Compound; Symmetry; System; Functional; Remark; Result; measured
orthorhombic BaSbO2Cl; Cmcm; oxygen-site nitrogen, under the most favorable growth conditions for the defect; r²SCAN with HSE06 band edges; further charges may be stable; formation energy with Fermi level in mid gap 2.33 eV; -
tetragonal niobium arsenide (NbAs); I41md; n-type conduction; HSE06 with spin–orbit coupling; -; "highest power factor over relaxation time (300 K) 31 ×10¹⁰ W/(m K² s); highest power factor over relaxation time (600 K) 69 ×10¹⁰ W/(m K² s); highest power factor over relaxation time (900 K) 86 ×10¹⁰ W/(m K² s)"; -
orthorhombic carbon ditelluride (CTe2); Pbcn; -; rMS-RPBEl; doubtful; electron effective mass 0.78 electron masses; -
monoclinic CaZrTi2O7; C2; -; r²SCAN; -; formation energy -3.45 eV per atom; CaZrTi2O7 (zirconolite, C2/c): formation enthalpy -3713.8 kJ/mol (298.15 K, oxide melt solution calorimetry)
orthorhombic diarsenic pentoxide (As2O5); P212121; arsenic-site germanium, 4a position with (x, y, z) = (0.12, 0.65, 0.9); r²SCAN with HSE06 band edges; -; "zero phonon line (electron capture at charge 0) 2.23 eV; relaxation energy (electron capture at charge 0) 1.23 eV; mean phonon energy (electron capture at charge 0) 63 meV; lower bound on the Huang Rhys factor (electron capture at charge 0) 19.4; classical barrier to nonradiative capture (electron capture at charge 0) 0.20 eV; emission peak if radiative (electron capture at charge 0) 1.00 eV"; -
monoclinic Sr5CaO6; C2/m; 300 K; r²SCAN; -; "frequency below which heat is carried (50%) 53 cm-1; frequency below which heat is carried (90%) 137 cm-1"; -
FeIr3; Pm-3m; -; GGA-PBEsol; -; elastic Debye temperature 483.7 K; -
tetragonal La6Sn3N2; I4/mmm; -; r²SCAN; -; "wavelength (dip in reflectance) 570 nm; reflectance (dip in reflectance) 38 %"; -
monoclinic Ni8GaSb2; C2/m; -; r²SCAN; -; "field gradient Vzz (Ga) -3.56 ×10²¹ V/m²; field gradient's asymmetry (Ga) 0.19; quadrupole coupling size (Ga) 14.7 MHz; highest NQR line (Ga) 7.41 MHz; field gradient Vzz (Sb) -9.92 ×10²¹ V/m²; field gradient's asymmetry (Sb) 0.92"; -
rhombohedral Bi6O8F; R-3; -; r²SCAN; -; resistivity times mean free path along worst axis 37.7 ×10⁻¹⁶ Ω m²; -
Al6B; P-3m1; -; r²SCAN; -; volume 14.8 Å³ per atom; -
orthorhombic PdSe2; Pbca; neutral Se vacancy, Se-rich; r²SCAN+rVV10; -; "unrelaxed formation energy 2.48 eV; change of net moment 0.0 μB"; -
orthorhombic boron monoselenide (BSe); Fmm2; nanosheet, N = 2 layers; v2-sregTM; doubtful: the result may owe much to the strain of another method's geometry; surface electron affinity 3.09 eV; -
tetragonal Y3Ru2Zn; P4/mmm; -; r²SCAN; -; bulk modulus 91 GPa; -
monoclinic TaCoIr; C2/m; -; r²SCAN with spin–orbit coupling; -; spin magnetisation 0.37 T; -
dellaite (Ca6Si3O11(OH)2); -; -; r²SCAN; -; "energy above hull 0.0 meV/atom; cohesive energy 5.89 eV/atom; density 2.99 g/cm³"; density 2.94 g/cm³ (dellaite, calculated from X-ray cell, synthetic)